Calculated properties

the monoclinic Ag11Bi(001) surface in C2/m was studied in RPBE (remark: relaxed again to a volume 12% larger than its try's), where its ΔE_S (RPBE) equals 0.20 eV.